Calculated properties

Calculations on a lithium substitutional on magnesium in Mg2HgCdSe4 (I-42m) with r2SCAN+rVV10 with HSE06 band edges yield a no. of unpaired e⁻ (charge +1) of 0.00, a no. of unpaired e⁻ (charge 0) of 1 and a no. of unpaired e⁻ (charge -1) of 0.00.